Crystal; Symmetry; System; Theory; Quadrupole splitting (Au) [mm/s]
cubic AuLaMgSn; F-43m; Mössbauer signal from 197Au nuclei; r2SCAN; 0.00
cubic AgAuCuMg; F-43m; Mössbauer signal from 197Au nuclei; r2SCAN; 0.00